Calculated properties

Pm-3m CoAl(111) on R-3m YOF(0001) / r2SCAN+rVV10 / shortest distance across 1.91 Å / interface dipole 1.62 eV